O substituting for As at the Pd(001)/GaAs(001) interface, 1.56×10¹⁴ atoms/cm²; r2SCAN (remark: an idealized interface; this method failed its lab check on Si and Ge); impurity segregation energy (interface minus bulk GaAs) -1.51 eV; ΔΦBn (doped − undoped) -0.22 eV
Ga in place of Ge or Si at the interface of Si0.5Ge0.5 on Si(111), 1.95×10¹⁴ per cm²; HSE06 (remark: the alloy is an ordered stand-in); segregation energy relative to bulk silicon -0.31 eV; impurity segregation energy (interface minus bulk Si0.5Ge0.5) 0.03 eV; E(impurity in Si0.5Ge0.5) − E(impurity in Si) -0.35 eV
TiSi(111)/Si(001) interface with Te substituted for Si, 1.12×10¹⁴ atoms/cm²; HSE06 (remark: a lone dopant may differ; an idealized interface; the same calculation in r2SCAN failed its lab check); segregation energy relative to bulk silicon -1.77 eV; E(impurity in TiSi) − E(impurity in Si) 0.42 eV
Mn in place of Ga at the interface of InAs on GaSb(001), 1.33×10¹⁴ per cm²; r2SCAN; impurity segregation energy (interface minus bulk GaSb) -0.02 eV
Te-on-N substitutional defect at the interface of AlN on (0001)-oriented GaN, 2.85×10¹⁴ atoms/cm²; r2SCAN; impurity segregation energy (interface minus bulk GaN) 0.02 eV; impurity segregation energy (interface minus bulk AlN) -1.33 eV; dopant energy in bulk AlN relative to bulk GaN 1.35 eV
interstitial H at the CoSi2(001)/Si(001) interface with half a monolayer of Co, 1.69×10¹⁴ atoms/cm²; r2SCAN (remark: the contact is strongly strained; an idealized interface; this method failed its lab check); segregation energy relative to bulk silicon -1.90 eV; impurity segregation energy (interface minus bulk CoSi2) -1.01 eV; E(impurity in CoSi2) − E(impurity in Si) -0.89 eV
Sb substituting for Si at the NiSi(001)/Si(001) interface, 0.56×10¹⁴ atoms/cm²; r2SCAN (remark: the contact is strongly strained; the reference site may not be converged; an idealized interface; this method failed its lab check); segregation energy relative to bulk silicon -1.06 eV; impurity segregation energy (interface minus bulk NiSi) -1.67 eV
substitutional B impurity (Al or Ga site) at the AlAs/GaAs(001) interface, 0.78×10¹⁴ atoms/cm²; r2SCAN; impurity segregation energy (interface minus bulk GaAs) 0.00 eV; impurity segregation energy (interface minus bulk AlAs) -0.18 eV; band offset shift (AlAs − GaAs) 0.00 eV
La-for-Ti substitution at the TiSi2(010)/Si(001) interface, TiSi2 in the C54 phase, 0.67×10¹⁴ atoms/cm²; r2SCAN (remark: the contact is strongly strained; an idealized interface; this method failed its lab check); difference in dopant formation energy, interface minus bulk C54-TiSi2 -2.55 eV
interfacial As impurity on an silicon lattice site, TiC(111) on 4H-SiC(0001), 0.76×10¹⁴ atoms/cm²; r2SCAN (remark: the reference site may not be converged; an idealized interface; this method failed its lab check on Si and Ge); ΔE_seg from 4H-SiC -1.75 eV
Be incorporated on Ge or Si sites at the boundary between the Ge layer and the underlying Si(110), 0.8×10¹⁴ atoms/cm²; r2SCAN; segregation energy relative to bulk silicon -1.21 eV; segregation energy relative to bulk germanium 0.16 eV
Al-for-Si substitution at the interface of an Ti(0001) film on 4H-SiC(0001), 0.76×10¹⁴ atoms/cm²; r2SCAN (remark: the reference site may not be converged; an idealized interface; this method failed its lab check on Si and Ge); ΔE_seg from 4H-SiC -0.47 eV